Simulation summary

r2SCAN with HSE06 band edges run on Al3As4In (P-43m), magnesium-on-aluminum substitution, growth conditions most conducive to defect formation finished: formation energy with Fermi level in mid gap = 0.16 eV